{"formula": "CoNi5", "sg": "P-62m", "case": "-2% biaxial strain in the (0001) plane", "xc": "r²SCAN", "average DOS within approximately ±0.2 eV of the Fermi level [states/eV per atom]": 1.256, "spin polarization near the Fermi level [%]": -77.79, "largest atomic spin magnetic moment [μB]": 2.007, "E_strained − E_unstrained [meV per atom]": 12.92, "average of the two in-plane principal stresses (tension taken as positive) [GPa]": -10.11}
{"formula": "AgIn3Au2", "sg": "P-4m2, No. 115", "xc": "LDA", "average DOS within approximately ±0.2 eV of the Fermi level [states/eV per atom]": 0.359}
{"formula": "SnCrO2", "sg": "P63/mmc, No. 194", "case": "-0.75% biaxial strain in the (11-20) plane", "xc": "LDA", "remark": "doubtful: the average over energy may be far from the value at the Fermi level itself, and can even change the other way", "average DOS within approximately ±0.2 eV of the Fermi level [states/eV per atom]": 0.131, "spin polarization near the Fermi level [%]": 23.62}
{"formula": "Al2Li", "sg": "Fm-3m, No. 225", "xc": "HSE06", "average DOS within approximately ±0.2 eV of the Fermi level [states/eV per atom]": 0.307, "average vF [10⁵ m/s]": 13.37}